r2SCAN meta-GGA predicts that a (100)-oriented surface of Si7C in I-42m (5.2 Å thick film) has a surface electron affinity χ of 4.23 eV.
HISS predicts that the (110) surface of SrWGaO5 in C2/c (10.3 Å film) (remark: doubtful) has a surface electron affinity χ of 2.45 eV.